First-principles data

Task: estimate the B3PW91 result for Ag2Hg4B2Se3S5 in P1.
Answer: calculated band-gap energy 1.6 eV

Task: estimate the r2SCAN + SOC result for CuIn2AsS2 in I-4m2 (remark: The undoped crystal's own electrons and holes change the coefficient by 10 μV/K or more up to 10¹⁹ per cm³ at 300 K, up to 10²⁰ at 600 K and up to 10²⁰ at 900 K, and the second set's often at heavier doping and lower temperature too. Those values, of which some even have their sign reversed, hang on the overlap, and on giving electrons and holes the same relaxation time. r2SCAN can close a real gap).
Answer: electrical conductivity per relaxation time σ/τ of the undoped material at 600 K 2.1 ×10¹⁸ per Ω m s and electrical conductivity per relaxation time σ/τ of the undoped material at 900 K 4.0 ×10¹⁸ per Ω m s

Q: What does r2SCAN give for Y5Rh2Ir in Pbam?
A: The N(EF) with SOC is 0.49 per eV per atom and the cohesive energy with SOC is 5.37 eV/atom.

Task: estimate the vdW-DF3-opt1 result for Li7O2I3 in I4/mmm.
Answer: electron effective mass 0.86 mₑ

Q: What does r2SCAN+rVV10 give for a vertical PtSe2/SnSe2 heterostructure of monolayers?
A: The Eb is 13.77 meV/Å², the vertical distance between the layers is 3.438 angstrom and the potential step due to the interface dipole is 0.054 eV.

Q: What does r2SCAN+rVV10 give for Ba8SrSb6 in R-3?
A: The electron effective mass for density of states calculations is 0.62 mₑ, the conduction-band effective DOS at room temperature is 1.2e+19 cm⁻³, the energy of the next conduction band above the lowest one is 0.23 eV, the hole effective mass is 0.38 mₑ, the DOS effective mass m*_DOS (holes) is 0.47 mₑ and the Nv at room temperature is 8.1e+18 cm⁻³.

Task: estimate the r2SCAN result for Ca2P2S6 in P2_1/c.
Answer: rigidity modulus 20 GPa and Young's modulus 51 GPa

Task: estimate the r2SCAN+rVV10 result for Cs3BiSe3 in P2_13 (remark: without LO-TO splitting).
Answer: highest optical phonon frequency at Γ 197 cm-1

Experimentally, As2O3 (claudetite) at ambient pressure has a refractive index of 1.92 (biaxial crystal). Experimentally, As2O3 (claudetite, P21/c) at ambient pressure has a size of the birefringence of 0.14 (greatest minus least index).
Q: What does r2SCAN give for arsenic(III) oxide (As2O3) in P31c (at 5 GPa)?
A: The minimum optical phonon frequency ω_min at the Γ point (imaginary modes negative) is 72.06 cm-1, the average high-frequency dielectric constant is 4.761, the directionally averaged long-wavelength refractive index is 2.182 and the birefringence (ne − no) is 0.238.

Task: estimate the r2SCAN result for Ni4Zn3Si in Im-3m.
Answer: B0 185 GPa

Task: estimate the LAK result for A15 Mo3Sn.
Answer: DOS within ~0.2 eV of EF 0.563 states/eV per atom

Q: What does r2SCAN give for Sc2Pd3Sn in P-3m1?
A: The formation energy per atom is -0.9 eV/atom.

Q: What does r2SCAN+rVV10 give for PuBi in Fm-3m?
A: The CIE 1976 lightness is 66, the redness (a*) is 7, the b* coordinate in CIELAB colour space is 2 and the metric chroma C*ab is 8.

Task: estimate the HSE06 result for La2MnSn in R3m (remark: not the ground state).
Answer: cell volume per atom 31 Å³ per atom

Q: What does r2SCAN give for Ti6MoAl5 in Cmmm?
A: The product of resistivity and electron mean free path along the least favourable axis is 31.1 ×10⁻¹⁶ Ω m² and the spin polarization of the current is 20 %.

Task: estimate the r2SCAN+rVV10 result for La4SbTe2Se in P2/m.
Answer: root-mean-square displacement of La along one axis at 298 K 0.095 angstrom, root-mean-square displacement of Sb along one axis at 298 K 0.088 angstrom, root-mean-square displacement of Te along one axis at 298 K 0.092 angstrom and root-mean-square displacement of Se along one axis at 298 K 0.094 angstrom

Q: What does r2SCAN give for VAu8Al2 in Cm?
A: The electric field gradient Vzz at V is -2.47 ×10²¹ V/m², the V quadrupolar coupling constant CQ (absolute value) is 3.10 MHz, the highest ν_NQR(V) is 0.661 MHz, the electric field gradient Vzz at Al is -1.61 ×10²¹ V/m² and the Al-site field-gradient asymmetry parameter is 0.45.

Q: What does r2SCAN+U give for NaUI4Cl2 in C2?
A: The U 6d PDOS per atom integrated over occupied states is 2.6, the U 5f PDOS per atom integrated over occupied states is 2.8, the DOS-weighted average of E − E_VBM over occupied U 5f states is -1.12 eV, the I 5p PDOS per atom integrated over occupied states is 5.2, the DOS-weighted average of E − E_VBM over occupied I 5p states is -1.14 eV and the Cl 3p PDOS per atom integrated over occupied states is 5.3.

Q: What does r2SCAN+rVV10 give for CsErSe2 in R-3m (remark: 4f levels left out)?
A: The E_above_hull is 0.0 meV per atom and the theoretical density is 6.10 g cm⁻³.

Q: What does HSE06 give for CaBi2Te4 in R-3m?
A: The calculated band-gap energy is 1.1 eV.

Task: estimate the PBEsol + SOC result for Ta2CrB2 in P4/mbm.
Answer: room-temperature resistivity 29 micro-ohm cm

Q: What does r2SCAN give for V5CrGa2 in I4/mmm?
A: The d ln M/d ln V is 6.58 and the K is 159 GPa.

Q: What does r2SCAN+rVV10 give for ScSI in Pmmn?
A: The average Bader charge of Sc is 1.85 e, the average Bader charge of S is -1.26 e and the average Bader charge of I is -0.59 e.

Task: estimate the r2SCAN result for Zr2N2Se in Immm.
Answer: electric field gradient Vzz at Zr 9.96 ×10²¹ V/m², Zr-site field-gradient asymmetry parameter 0.36, Zr quadrupolar coupling constant CQ (absolute value) 42.4 MHz, highest ν_NQR(Zr) 12.4 MHz, electric field gradient Vzz at N 0.52 ×10²¹ V/m² and N-site field-gradient asymmetry parameter 0.52

Task: estimate the TM result for TlScF6 in R-3.
Answer: cell volume per atom 14 Å³ per atom

Q: What does r2SCAN+rVV10 give for AgAuRu2Se5 in R3m?
A: The cell volume per atom is 21 Å³ per atom.

Q: What does r2SCAN+U give for Zn5CoMo12Si3O48 in I-4?
A: The cell volume per atom is 51 Å³ per atom.

In experiments on unstrained Cr3Ir (Pm-3n), the band gap is 0 eV (a metal, no gap).
Q: What does PBEsol give for Cr3Ir in Pm-3n (+3% biaxial strain in the (001) plane, other dimensions held)?
A: The calculated band-gap energy is 0.0 eV.

Q: What does r2SCAN give for PrZnSbO in P4/nmm (remark: 4f levels left out)?
A: The calculated direct band gap is 0.38 eV, the calculated band gap with SOC is 0.15 eV and the calculated SOC-corrected minimum direct gap is 0.15 eV.

Q: What does r2SCAN give for BaNiNpS3 in Cmcm?
A: The arithmetic mean of the phonon frequencies is 172 cm-1, the Debye temperature from the mean lattice vibrational frequency is 331 K, the widest phononic band gap is 67 cm-1, the zero-point vibrational energy is 32.1 meV per atom and the isochoric specific heat capacity (298 K) is 0.264 J/(g K).

Q: What does vdW-DF3-opt2 give for the SrCaMgAsSb (110) surface in Cmc2_1 (8.7 Å film)?
A: The calculated band-gap energy is 0.7 eV.

Q: What does r2SCAN + SOC give for electrons in Pd3Ga7 in Im-3m (remark: The undoped crystal's own electrons and holes change the coefficient by 10 μV/K or more up to 10²¹ per cm³ at 300 K, up to 10²¹ at 600 K and up to 10²¹ at 900 K, and the second set's often at heavier doping and lower temperature too. Those values, of which some even have their sign reversed, hang on the overlap, and on giving electrons and holes the same relaxation time. HSE06 gives these bands no gap)?
A: The Seebeck coefficient (1e+18 cm⁻³ doping, 600 K) is 3 μV/K, the Seebeck coefficient (1e+19 cm⁻³ doping, 600 K) is 3 μV/K, the Seebeck coefficient (1e+20 cm⁻³ doping, 600 K) is 3 μV/K and the Seebeck coefficient (1e+21 cm⁻³ doping, 600 K) is 5 μV/K.